Calculated properties

Crystal; Space group; Functional; Remark; Result
Ge₂HfN₄; Pm, #6; PET-OMat-S (machine-learned potential); -; "conventional cell volume 198.3 Å³; number of atoms in the cell 14"
Ba₂FeWO₆; I4/mmm, #139; r2SCAN+U; -; volume of the unit cell (Z = 2) 272.6 Å³
PtNi2Te3Se3; R3; r2SCAN+rVV10; -; unit cell volume (hexagonal axes, Z = 3) 567.3 Å³
MoSiAs; Pnma, #62; LDA; -; unit cell volume (12 atoms) 176.9 Å³
YVO₄; P4/nbm, #125; r²SCAN; -; "unit cell volume 140.5 Å³; number of formula units Z 2"
Mg3HgS4; P-43m; r²SCAN; -; "cell volume 187.1 Å³; number of formula units Z 1"
PbS2; R-3m; r2SCAN+D3(BJ); doubtful: it relaxed to a cell whose proportions differ from the given one's by over 8%; unit cell volume (hexagonal axes, Z = 9) 653.5 Å³
GaAlP₂; P3m1, #156; PW91; -; "unit cell volume 254.4 Å³; number of formula units Z 3; volume per atom 21.20 Å³"
Rb₂CaBiI; P4/nmm, #129; rev-vdW-DF2; -; "volume of the unit cell 457.2 Å³; number of formula units Z 2"
Al₈BC₅; R3̄m, #166; r²SCAN; -; "cell volume V (hexagonal axes) 495.2 Å³; number of formula units Z 3; volume per atom 11.79 Å³"
Ta₂Ni₃Ru₃; P6̄m2, #187; r²SCAN; -; "volume of the conventional unit cell (Z = 1) 107.4 Å³; volume per atom 13.43 Å³"
MgNiSn; P4/nmm; r²SCAN; -; cell volume V (6 atoms) 110.7 Å³